Crystal, Symmetry, Functional, Mean local plus induced spin moment per Ni atom [μ_B]
NiMgFrF6, "Imma, #74", r²SCAN+U, 1